Simulation summary

SnZnO3 (No. 62); r2SCAN (remark: has imaginary modes; without LO-TO splitting); highest optical phonon frequency at Γ 706 cm⁻¹
KDP-type NH6AsO4; r2SCAN (remark: has imaginary modes; without LO-TO splitting); highest optical phonon frequency at Γ 3438 cm⁻¹
BiAsO4 (I41/a), -1.5% biaxial strain in the (110) plane; r2SCAN+D3(BJ)-ATM (remark: without LO-TO splitting); highest optical phonon frequency at Γ 822 cm⁻¹
LuLiSTe (R-3m); PBEsol (remark: without LO-TO splitting); highest optical phonon frequency at Γ 318 cm⁻¹
TlNaCs2F6 (No. 225); r2SCAN (remark: without LO-TO splitting); highest optical phonon frequency at Γ 456 cm⁻¹
GaCl2I (No. 12), at p = 6 GPa; PET-OMat-S+D3(BJ) (machine-learned potential) (remark: without LO-TO splitting); highest optical phonon frequency at Γ 415 cm⁻¹
rocksalt SnTe (No. 225); PET-OMat, harmonic, on a structure that the potential relaxed and DFT didn't (remark: negative for an imaginary frequency, so the structure is unstable in this method; without LO-TO splitting); highest optical phonon frequency at Γ -28 cm⁻¹; vs lab value: zone-centre TO phonon 3.2 meV (rock salt, 4 K)
In4Ga2AsSb5 (No. 25); PBEsol (remark: without LO-TO splitting); highest optical phonon frequency at Γ 230 cm⁻¹
Ti2Na2O5 (No. 12); r2SCAN (remark: without LO-TO splitting); highest optical phonon frequency at Γ 913 cm⁻¹
In2Zn3Se6 (No. 146); MACE-MPA-0 (machine-learned potential) (remark: without LO-TO splitting); highest optical phonon frequency at Γ 212 cm⁻¹
WV4Hf (No. 216); HSE06 (remark: without LO-TO splitting); highest optical phonon frequency at Γ 319 cm⁻¹
FePb2O2F2 (No. 139); PBEsol (remark: without LO-TO splitting); highest optical phonon frequency at Γ 452 cm⁻¹